| crystal | symmetry | system | experiment | theory | remark | result |
|---|---|---|---|---|---|---|
| Sr4Pd4Al | #86 | - | - | r²SCAN | - | ε2 at 0.5 eV excluding the intraband (Drude) term 70; ε2 at 0.75 eV excluding the intraband (Drude) term 39; ε2 at 1 eV excluding the intraband (Drude) term 28; ε2 at 1.25 eV excluding the intraband (Drude) term 21; ε2 at 1.5 eV excluding the intraband (Drude) term 14; ε2 at 2 eV excluding the intraband (Drude) term 10 |
| Zn4MnTe5 (30-2) surface | #8 | top layer Zn4MnTe5, then Zn4MnTe5, from the bulk band edges | - | HSE | - | E_vac − E_CBM 3.25 eV |
| amorphous Sb40S36Te24 | - | - | - | r2SCAN+rVV10 | a learned potential made the glass | vibrational specific heat (harmonic, T = 500 K) 0.269 kJ/(kg K); vibrational specific heat (harmonic, T = 600 K) 0.271 kJ/(kg K) |
| Sr6Bi3IBr2 | #12 | - | - | HSE | - | lowest ω_opt(Γ) (< 0 if imaginary) 22.15 1/cm |
| tetragonal perovskite SnTiO3 | - | - | - | LDA | - | hole effective mass (harmonic mean over directions) 0.463 m_0 |
| YPd4ZnAl2 | #166 | - | - | r²SCAN | - | bandwidth of hyperbolic dispersion 0.00 eV; mean imaginary part of the interband dielectric function from 800 to 2500 nm 43 |
| CeReB4 | Pbam | - | - | r²SCAN | - | density of states at the Fermi level 0.32 per eV per atom |
| Sc5MnRh6 | #71 | - | - | r²SCAN | - | density of states at the Fermi level 0.23 per eV per atom |
| La2YBiTe2 | #44 | under uniaxial strain of +1.2% in the [001] direction | - | r²SCAN | - | length of lattice vector a 4.509 angstrom; unit-cell parameter b 6.463 angstrom; lattice constant c 13.84 angstrom; crystallographic density Dx 6.844 g/cc; average distance from each atom to its closest neighbor 3.185 angstrom; min. Te–1NN distance 3.147 angstrom |
| Ta2MnFeRu4 | #139 | - | - | PET-OMat-S (machine-learned potential) | - | V/N 14.7 Å³/atom |
| wurtzite CdSe | #186 | biaxial ε∥ = +1%, (10-10) plane | unstrained CdSe (α, P63mc): band gap = 1.74 eV (298 K) | r2SCAN0 | - | calculated VBM–CBM gap 2.41 eV |
| Ag2NiMn2S6 | #12 | - | - | r²SCAN | - | highest spin moment in any atom-centred sphere 2.99 Bohr magnetons |
| BaCr4S7 | #14 | at T = 300 K | - | r²SCAN | - | lattice thermal conductivity along the a axis 1.2 W/(m K); lattice thermal conductivity along the b axis 1.2 W/(m K); lattice part of the thermal conductivity along c 2.0 W/(m K) |
| Sc2V2C3 (31-1) surface | #12 | - | - | r2SCAN+rVV10 | - | work function Φ 3.79 eV |
| KBaPb4 | #216 | - | - | r²SCAN | - | partial DOS of Ba 5d states at EF per eV and Ba atom 0.59; partial DOS of Pb 6s states at EF per eV and Pb atom 0.079; partial DOS of Pb 6p states at EF per eV and Pb atom 0.60 |
| PbSn5Te6 | #12 | - | - | r²SCAN | - | lowest ω_opt(Γ) (< 0 if imaginary) -44.69 1/cm |
| CaBi2PdO6 | #146 | at T = 300 K | - | r²SCAN | - | frequency ω at which the normalized cumulative κL reaches 50% 47 1/cm; frequency ω at which the normalized cumulative κL reaches 90% 177 1/cm |
| BaPbS2 | #6 | - | - | r²SCAN | - | lowest ω_opt(Γ) (< 0 if imaginary) 51.07 1/cm; Tr(κL)/3 at 300 K 1.903 W/(m K); isotopically pure lattice thermal conductivity κ_pure at 300 K, averaged over x, y and z 1.907 W/(m K) |
| GaSb (100) (F-43m) grown on Ba2PdF6 (100) (Cmce) | - | - | - | r2SCAN+rVV10 with HSE06 band edges | - | valence band offset ΔEv (positive if lower in Ba2PdF6) 3.20 eV; conduction band offset ΔEc (positive if lower in Ba2PdF6) -0.21 eV |
| Ba2Pt4Ge3As | P-4m2 | - | - | r²SCAN | - | volume-normalised absorption cross-section of a small spherical particle in water over 400–700 nm 26 μm²/μm³; volume-normalised absorption cross-section of a small spherical particle in water over 700–1350 nm 5.6 μm²/μm³ |
| Nb5Fe6Al | #71 | - | - | r²SCAN | - | aluminum electric field gradient (Vzz) 0.22 ×10²¹ V/m²; ηQ(Al) 0.60; unsigned quadrupole coupling constant (QCC) of Al 0.770 MHz; highest Al NQR frequency 0.218 MHz |
| As2S5 | C2/c | electrons | - | HSE06 + SOC | - | Seebeck coefficient S at T = 900 K and doping concentration 1e+18 cm⁻³ -732 μV/K; Seebeck coefficient S at T = 900 K and doping concentration 1e+19 cm⁻³ -534 μV/K; Seebeck coefficient S at T = 900 K and doping concentration 1e+20 cm⁻³ -337 μV/K; Seebeck coefficient S at T = 900 K and doping concentration 1e+21 cm⁻³ -148 μV/K |
| YMg30CoO32 | #123 | - | - | HSE | - | largest magnitude of the magnetisation integrated over one Co-centred atomic sphere 1.87 Bohr magnetons |
| NaMgSO4F | C2/c | - | - | WC | - | calculated maximum gap around the Fermi energy 5.953 eV; calculated energy of the lowest unoccupied state relative to the highest occupied state 5.953 eV |
| Sr4Ti3IrO12 | #83 | - | - | r²SCAN | - | rate of change of the band gap with pressure -1.0 meV/GPa; calculated band-gap deformation potential dE_g/d ln V 0.19 eV; modulus of hydrostatic compression 188 GPa |
| Hf-Ta-O glass (cation ratio Hf:Ta = 80:20) | - | - | - | r2SCAN+rVV10 | a learned potential made the glass; this method failed its lab check; its conductivities tend to be low | thermal conductivity (Allen-Feldman, 300 K) 0.785 W/(m K); Dth at 300 K 0.318 mm²/s |
| ZnIn2SiAs4 (110) surface | #121 | - | - | r2SCAN+rVV10 | from the mean of two faces 0.3 eV apart | surface χ (semilocal DFT) 4.38 eV; surface ionization energy (IE) calculated with a semilocal XC functional 5.18 eV |
| BaLaAuTeSe2 | #63 | - | - | r2SCAN + SOC | - | intrinsic carrier density at 900 K 2.7e+16 cm⁻³ |
| Ni2HfGe | P63/mmc | - | - | r²SCAN | - | unsigned quadrupole coupling constant (QCC) of Hf 852 MHz; highest Hf NQR frequency 183 MHz; germanium electric field gradient (Vzz) 10.7 ×10²¹ V/m²; ηQ(Ge) 0.00; unsigned quadrupole coupling constant (QCC) of Ge 50.6 MHz; highest Ge NQR frequency 8.44 MHz |
| MgCrF5 | #14 | - | - | r2SCAN+U | - | heat of formation -3.33 eV per atom |
| chalcopyrite NaPN2 | - | - | - | AFQMC on cohesion (with the RPA's size correction) | - | auxiliary-field QMC cohesive energy E_coh 4.34 eV per atom; fraction of the cohesive energy due to electron correlation 48 % |
| In in place of Si at the interface of WSi2(110) on Si(001) | - | 1.12×10¹⁴ per cm² | - | r²SCAN | an idealized interface; this method failed its lab check | energy change on moving the impurity from the main interface site to the Si site in the bulk of WSi2 2.21 eV |